bismuth indium selenide (Bi3InSe6) (P21/m) was studied in a photodiode's simulation (drift-diffusion, with HSE06's gap and carriers and r2SCAN+rVV10's spectrum), where its photodiode cut-off frequency equals 2.47 GHz, its efficiency-bandwidth product equals 1.81 GHz, its saturation photocurrent density equals 906.1 A/cm² and its quantum efficiency under 980 nm illumination equals 73 %.

Ba2Cu2ZrS5 (C2/m) was studied in a photodiode's simulation (drift-diffusion, with HSE06's gap and AMSET on r2SCAN's bands), where its photodiode cut-off frequency equals 1.07 GHz, its efficiency-bandwidth product equals 1.07 GHz, its saturation photocurrent density equals 140.6 A/cm² and its quantum efficiency under 248 nm illumination equals 100 %.

Within a photodiode's simulation (drift-diffusion, with HSE06's gap and carriers and r2SCAN+rVV10's spectrum), InGeTe3 (P-31m) is found to have a photodiode cut-off frequency of 6.67 GHz, an efficiency-bandwidth product of 4.23 GHz, a saturation photocurrent density of 1438.8 A/cm² and a quantum efficiency under 980 nm illumination of 63 %.

Within a photodiode's simulation (drift-diffusion, with HSE06's gap and AMSET on r2SCAN's bands), strontium zirconium oxide (Sr2ZrO4) (P42/ncm) is found to have a photodiode cut-off frequency of 2.95 GHz, an efficiency-bandwidth product of 2.95 GHz, a saturation photocurrent density of 420.4 A/cm² and a quantum efficiency under 193 nm illumination of 100 %.